Crystal	Space group	Case	Theory	Remark	Result
Pm-3m ScPt3(100) on Cmce FeSi2(110)	-	-	r²SCAN+rVV10	-	minimum interfacial distance 2.24 angstrom; potential step due to the interface dipole 0.243 eV
Ti2Ta2CoAl7	Imm2	neutral H interstitial, 24-atom cell, from the pure elements	PET-OMat-S (machine-learned potential)	-	formation enthalpy 0.04 eV
monoclinic Sc2Pd4Zn3	C2/m	-	DFT-r2SCAN	-	CIE L* 78; CIE a* 5; CIELAB b* (+ yellow, − blue) 7; chroma in the CIE L*a*b* colour space 8
trigonal MoAlN2	P3m1	-	PET-MAD-S 1.6 (machine-learned potential)	-	arithmetic mean of the Voigt and Reuss shear moduli 117.5 GPa; Young's modulus (Voigt–Reuss–Hill average) 304.0 GPa; elastic stiffness constant C11 407.9 GPa; elastic stiffness constant C12 164.5 GPa; elastic stiffness constant C13 128.1 GPa; elastic stiffness constant C33 562.8 GPa
cubic NaYRuH6	F-43m	T = 600 K	DFT-r2SCAN	-	C_V per unit volume 3.16 MJ/(m³ K)
orthorhombic SrZr4N6	Cmcm	-	DFT-r2SCAN	-	elastic stiffness C11 419 GPa; elastic stiffness C12 86.7 GPa; elastic stiffness C13 99.5 GPa; elastic stiffness C22 376 GPa; elastic stiffness C23 127 GPa; elastic stiffness C33 269 GPa
tetragonal Al4NbGa3	I4/mmm	-	PET-OMat-S (machine-learned potential)	-	elastic stiffness constant C11 110.1 GPa; elastic stiffness constant C12 24.24 GPa; elastic stiffness constant C13 63.67 GPa; elastic stiffness constant C33 136.8 GPa; elastic stiffness constant C44 36.63 GPa
orthorhombic MgZn2O3	Imm2	T = 600 K	DFT-r2SCAN	-	lattice thermal conductivity 14 W/m·K; isotopically pure lattice thermal conductivity 15 W/m·K; lattice thermal conductivity including grain-boundary scattering (100 nm grains) 9.2 W/m·K; lattice heat diffusivity 4.4 mm²/s; C_V per unit volume 3.27 MJ/(m³ K); mode-heat-capacity-weighted average anharmonic linewidth as a percentage of frequency 2.3
ErSi deposited on Si (100), with interfacial Ir	-	-	r²SCAN with HSE06 band edges	this method failed its lab check; 4f levels left out	n-type barrier height 0.52 eV; p-type barrier height 0.60 eV
tetragonal Hf2CrZn	P4/mmm	-	DFT-HSE06	-	calculated E_gap 0.00 eV
monoclinic LiMnI4	P2/m	-	PBEsol+SOC	-	DOS near E_F (about ±0.2 eV) 0.422 states/eV per atom; highest spin magnetic moment among all atomic sites 3.882 μ_B; magnitude of the largest atomic orbital magnetic moment 0.098 μ_B
hexagonal Pt2Te	P63/mmc	-	DFT-r2SCAN	-	electron-phonon coupling parameter λ_ep 0.48; partial λ of the lowest three phonon branches relative to λ_tot 33 %; superconducting T_c 0.62 K; T_c (anisotropic) 0.78 K; McMillan superconducting critical temperature 0.71 K; Allen–Dynes T_c 0.72 K
orthorhombic UAu2Al2	Cmme	point defect Lu_U, 1/6 substitution	DFT-PBEsol	not the ground state	substitution energy E_sub -1.92 eV
hexagonal SrGaPO	P63mc	conduction electrons	HSE06 + SOC	-	thermopower at 900 K for a doping level of 1e+18 cm⁻³ -680 μV K⁻¹; thermopower at 900 K for a doping level of 1e+19 cm⁻³ -482 μV K⁻¹; thermopower at 900 K for a doping level of 1e+20 cm⁻³ -288 μV K⁻¹; thermopower at 900 K for a doping level of 1e+21 cm⁻³ -115 μV K⁻¹
monoclinic Ag3P11	Cm	-	DFT-r2SCAN	-	⟨ħω_LO⟩ 21 meV
orthorhombic La2AgSbS5	Cmc21	121Sb Mössbauer effect	DFT-r2SCAN	-	Sb Mössbauer shift δ (w.r.t. InSb) -7.97 mm/s; Sb quadrupole interaction eQV_zz 1.37 mm/s; main component V_zz of the EFG tensor at Sb -3.13 ×10²¹ V/m²; Sb quadrupolar asymmetry parameter η_Q 0.53
cubic Y6ScS8	Fm-3m	-	DFT-r2SCAN	-	N_4d(E_F) of Y in states/(eV·Y atom) 0.57; N_3d(E_F) of Sc in states/(eV·Sc atom) 1.12; N_3p(E_F) of S in states/(eV·S atom) 0.060
tetragonal CuBe2GaS4	I-42m	hole transport	r²SCAN + SOC	-	(S²σ/τ)_max at T = 300 K 19 ×10¹⁰ W/(m K² s); (S²σ/τ)_max at T = 600 K 48 ×10¹⁰ W/(m K² s); (S²σ/τ)_max at T = 900 K 61 ×10¹⁰ W/(m K² s)
Ba2SiTe2S2	P21/m	-	r²SCAN+rVV10	-	elastic stiffness C46 -1.5 GPa
monoclinic Ba3Al2Ge4	C2/m	-	DFT-r2SCAN	-	density of states at the Fermi level 0.52 per eV per atom
orthorhombic NaEu(CO3)2	Pmc21	-	DFT-r2SCAN	-	formation energy from the elements -2.12 eV per atom
tetragonal Sc2Ni2Zn	P4/mbm	-	DFT-r2SCAN	-	volume-specific absorption cross-section σ_abs/V of a small sphere in H₂O (400–700 nm) 17 μm²/μm³; volume-specific absorption cross-section σ_abs/V of a small sphere in H₂O (700–1350 nm) 4.5 μm²/μm³
monoclinic Ga5AlAs2Sb4	C2	-	MN15-L	-	calculated E_gap 1.05 eV
orthorhombic NiRu3Ga4	Pmmm	-	DFT-r2SCAN	-	mean atomic volume 13.2 Å³ per atom